CsVF5 (C2/c, monoclinic) / r2SCAN+U / energy above hull: 47 meV/atom / density: 3.53 g/cm³
C16H16CuN2S4 (P21/c) / r2SCAN+rVV10 / energy above hull: 183 meV/atom / cohesive energy: 4.80 eV/atom / density: 1.64 g/cm³
RbSb2Br7 (P-1, triclinic) / r2SCAN+rVV10 / energy above hull: 0.0 meV/atom / cohesive energy: 2.64 eV/atom / density: 4.30 g/cm³ / formation energy with spin-orbit coupling: -0.948 eV/atom
Fr3IF2 (Immm, orthorhombic) / r2SCAN+rVV10 / energy above hull: 30 meV/atom / density: 5.93 g/cm³ / formation energy with spin-orbit coupling: -2.438 eV/atom
RbSrBeBr5 (C2/c, monoclinic) / r2SCAN+rVV10 / energy above hull: 72 meV/atom / cohesive energy: 3.56 eV/atom / density: 3.50 g/cm³
C13H13OP (Pc, monoclinic) / r2SCAN+rVV10 / energy above hull: 141 meV/atom / cohesive energy: 5.01 eV/atom / density: 1.37 g/cm³
KZnAlF6 (Pnma, orthorhombic) / r2SCAN meta-GGA / energy above hull: 0.0 meV/atom / cohesive energy: 4.55 eV/atom / density: 3.53 g/cm³
CuCdAlS3 (Cm, monoclinic) / r2SCAN meta-GGA / energy above hull: 28 meV/atom / cohesive energy: 3.79 eV/atom / density: 4.05 g/cm³
C11H18Cl3N2NbO2 (P-1) / r2SCAN+rVV10 / energy above hull: 244 meV/atom / cohesive energy: 4.48 eV/atom / density: 1.76 g/cm³
LiBBr4 (P-42c, tetragonal) / r2SCAN+rVV10 / energy above hull: 32 meV/atom / cohesive energy: 3.23 eV/atom / density: 3.43 g/cm³
KHgInF6 (P-31c, trigonal) / r2SCAN meta-GGA / energy above hull: 38 meV/atom / cohesive energy: 3.46 eV/atom / density: 4.79 g/cm³ / formation energy with spin-orbit coupling: -2.452 eV/atom
C17H13NO4Ti (P21, monoclinic) / r2SCAN+rVV10 / energy above hull: 254 meV/atom / cohesive energy: 5.37 eV/atom / density: 1.68 g/cm³